formula & symmetry & system & functional & remark & result \\
\hline
NaBe2AsH2 & P21/m, No. 11 & - & r2SCAN shifted to the HSE06 gap & - & n_∞ 2.21; clamped-ion dielectric permittivity ε(∞) 4.89; refractive index n (λ = 589 nm) 2.33; Δn(λ → ∞) 0.162; refractive-index anisotropy at 589 nm 0.203; Abbe number V_d 15 \\
Fe5CoGa2 & Pbam, No. 55 & - & DFT (PBEsol) & - & magnetic moment 1.6 Bohr magnetons per atom \\
K3Ta2AsS11 & Cc, No. 9 & - & r2SCAN meta-GGA & - & V_zz at the As nucleus -19.5 ×10²¹ V/m²; As-site field-gradient asymmetry parameter 0.39; As quadrupolar coupling magnitude 146 MHz; highest NQR transition frequency for As 75.0 MHz \\
BaS3 & P-421m & O on S's site, site 4e at 0.18 0.68 0.48 & r2SCAN+rVV10 with HSE06 band edges & further charges may be stable & ZPL (e⁻ capture at q = +1) 1.91 eV; relaxation energy for electron capture in charge state +1 0.52 eV; ⟨ħω⟩ (e⁻ capture, initial q = +1) 52 meV; S (Huang–Rhys, lower bound) for e⁻ capture at q = +1 9.9; classical barrier for nonradiative electron capture in the +1 charge state 0.93 eV; emission peak energy for radiative electron capture in charge state +1 1.39 eV \\